{"formula": "triclinic Ca4GeN4", "sg": "P-1, triclinic", "xc": "r2SCAN shifted to the HSE06 gap", "RI (long-wavelength limit)": 2.29, "ε_∞": 5.26, "real refractive index (589 nm)": 2.43, "zero-frequency electronic birefringence Δn(0)": 0.060, "Δn(589 nm)": 0.075, "direct absorption onset at α = 1 μm⁻¹ [eV]": 2.79}
{"formula": "orthorhombic Ag2GeO3", "sg": "P2_12_12_1, orthorhombic", "xc": "r2SCAN with spin–orbit coupling", "remark": "The undoped crystal's own electrons and holes change the coefficient by 10 μV/K or more up to 10¹⁹ per cm³ at 600 K and up to 10²⁰ at 900 K, and the second set's often at heavier doping and lower temperature too. Those values, of which some even have their sign reversed, hang on the gap, and on giving electrons and holes the same relaxation time. r2SCAN usually makes a gap too narrow. HSE06 gives these bands a gap of 1.29 eV", "undoped electrical conductivity over relaxation time along the c axis at 600 K [×10¹⁸ per Ω m s]": 0.16, "undoped electrical conductivity over relaxation time along the c axis at 900 K [×10¹⁸ per Ω m s]": 1.2}
{"formula": "orthorhombic Be2PN3", "sg": "Cmc2_1, orthorhombic", "case": "Cu substitutional on Be, in the growth that favours it most", "xc": "r2SCAN with HSE06 band edges", "charge-state +2 formation energy (E_F at the VB maximum) [eV]": 1.72, "charge-state +1 formation energy (E_F at the VB maximum) [eV]": 1.84, "charge-state 0 formation energy (E_F at the VB maximum) [eV]": 3.06, "charge-state -1 formation energy (E_F at the VB maximum) [eV]": 5.93, "charge-state -2 formation energy (E_F at the VB maximum) [eV]": 12.80, "charge-state -3 formation energy (E_F at the VB maximum) [eV]": 18.82}
{"formula": "monoclinic FeIrO4", "sg": "P2/c, monoclinic", "xc": "r2SCAN+U", "density of states at the Fermi level with spin-orbit coupling [per eV per atom]": 0.41}
{"formula": "tetragonal BeZnSn2As4", "sg": "I-4, tetragonal", "case": "Zn vacancy, in the growth that favours it most", "xc": "r2SCAN with HSE06 band edges", "remark": "further charges may be stable", "charge-state +2 formation energy (E_F at the VB maximum) [eV]": 1.63, "charge-state +1 formation energy (E_F at the VB maximum) [eV]": 1.66, "charge-state 0 formation energy (E_F at the VB maximum) [eV]": 1.93, "charge-state -1 formation energy (E_F at the VB maximum) [eV]": 2.29, "charge-state -2 formation energy (E_F at the VB maximum) [eV]": 2.51}
{"formula": "Pbca PdS2(001) on P42/mnm SnO2(100)", "xc": "r2SCAN+rVV10", "work per unit area to separate the interface into two free surfaces [J/m^2]": 0.328, "d_min (film–substrate) [Å]": 2.78, "interface dipole potential step ΔV [eV]": -1.10}
{"formula": "Cu2AgZn", "sg": "Cmcm", "xc": "r2SCAN", "free-carrier plasma energy without interband screening [eV]": 8.20, "lowest of the three principal unscreened plasma energies [eV]": 7.35, "−ε_1/ε_2 at 633 nm": 3.1, "solar absorptivity of the opaque material [%]": 17, "fraction of daylight transmitted by a 10-nm-thick film [%]": 41, "width of the energy range where the principal components of Re ε differ in sign [eV]": 0.00}
{"formula": "monoclinic Ir3Zn8", "sg": "C2/m, monoclinic", "xc": "r2SCAN", "dip position in the reflection spectrum [nm]": 410, "reflectance at the dip minimum [%]": 38}
{"formula": "tetragonal Na2PtH4", "sg": "I4/mmm, tetragonal", "case": "mobile electrons", "xc": "r2SCAN with spin–orbit coupling", "S (300 K, doping 1e+18 cm⁻³) [uV/K]": -424, "S (300 K, doping 1e+19 cm⁻³) [uV/K]": -231, "S (300 K, doping 1e+20 cm⁻³) [uV/K]": -78}
{"formula": "triclinic C7H8AgN3O4", "sg": "P-1, triclinic", "xc": "r2SCAN+rVV10", "electron effective mass m* [m_0]": 4.80}
{"formula": "Y3Ni6Zn2", "sg": "Im-3m", "xc": "r2SCAN", "atomic volume [A^3/atom]": 16}
{"formula": "CsLaS2", "sg": "R-3m", "case": "holes", "xc": "HSE06 with spin–orbit coupling", "S (900 K, doping 1e+18 cm⁻³) [uV/K]": 834, "S (900 K, doping 1e+19 cm⁻³) [uV/K]": 636, "S (900 K, doping 1e+20 cm⁻³) [uV/K]": 438, "S (900 K, doping 1e+21 cm⁻³) [uV/K]": 245}